With r2SCAN, we obtain for TiMn₂GaC₂ in P6₃/mmc a unit cell volume of 132.1 Å³ and a number of atoms in the cell of 12.